Calculated properties

crystal, symmetry, functional, result
N3 P1 Zr1, "C2/c, No. 15", r²SCAN, isochoric molar heat capacity at 50 K 7.5 J/(mol K); isochoric molar heat capacity at 100 K 24.5 J/(mol K); isochoric molar heat capacity at 200 K 56.5 J/(mol K); isochoric molar heat capacity at 298 K 78.0 J/(mol K); isochoric molar heat capacity at 600 K 107.5 J/(mol K); isochoric molar heat capacity at 1000 K 117.5 J/(mol K)
Ni1 Ru1 Sn2 Ta2, "I-42d, No. 122", r²SCAN, phonon contribution to the entropy (T = 50 K) 16.2 J/(mol K); phonon contribution to the entropy (T = 100 K) 61.2 J/(mol K); phonon contribution to the entropy (T = 200 K) 141.0 J/(mol K); phonon contribution to the entropy (T = 298 K) 195.6 J/(mol K); phonon contribution to the entropy (T = 600 K) 297.0 J/(mol K); phonon contribution to the entropy (T = 1000 K) 372.6 J/(mol K)